Computed values

Crystal & Symmetry & Method & Remark & E_form [eV per atom] \\
\hline
orthorhombic As2O6Pd & Pmna & DFT-r2SCAN & - & -1.03 \\
tetragonal As2GeMg & I-42d & DFT-PBEsol & - & -0.23 \\
monoclinic Br8Ce2InK & P2/m & r2SCAN+U & - & -1.91 \\
triclinic CoFO4S & P-1 & r2SCAN+rVV10 & - & -1.52 \\
Ca2AuP & Cmcm & DFT-PBEsol & - & -0.84 \\
RhIn2 & Fm-3m & RPA@r2SCAN & doubtful: it includes the strain energy of another functional's geometry & -0.34 \\
monoclinic Ge3Ni7 & C2/m & DFT-r2SCAN & - & -0.22 \\
scheelite-type AgO4Tc & - & DFT-r2SCAN & - & -1.23 \\